Computed values

Crystal; Symmetry; Method; Strongest IR peak position [1/cm]; Integrated molar absorption coefficient of the strongest IR band [km/mol]; IR intensity summed over all modes [km/mol]; Frequency of the highest polar LO mode [1/cm]
hexagonal LaZnAl11O19; P6_3mc; r2SCAN meta-GGA; 432; 3498; 25053; 881
cubic CoSbS; P2_13; r2SCAN meta-GGA; 219; 619; 979; 355
CaBi2O(BO3)2; Pnma; r2SCAN+rVV10 and r2SCAN; 1352; 1957; 10430; 1443
ScF3; Pm-3m; r2SCAN meta-GGA; 467; 1633; 2148; 672
trigonal BaAlSiH; P3m1; r2SCAN meta-GGA; 870; 3511; 7485; 1364
ThOSe; P4/nmm; r2SCAN meta-GGA; 279; 1267; 2753; 560
Rb3BS3; P21/c; r2SCAN+rVV10 and r2SCAN; 802; 614; 1948; 832
tetragonal ZrVO4; I4_1/a; r2SCAN+U and HSE06; 610; 3348; 8781; 856
NiScTeO6; P42nm; r2SCAN+U and HSE06; 467; 2697; 7780; 762
trigonal BaCa2MgSi2O8; P-3; r2SCAN meta-GGA; 882; 2742; 9262; 1078